First-principles data

compound	space group	theory	result	lab value
CaCu2Zn3	P6/mmm, hexagonal	DFT (r2SCAN)	net magnetic moment μ 0.00 μB per atom	-
metaboric acid (HBO2)	Cc, monoclinic	DFT (r2SCAN)	volumetric mass density 2.64 g/cc; cohesive energy per atom 5.50 eV/atom	HBO2 (cubic, P-43n): density 2.486 g/cm³ (298 K)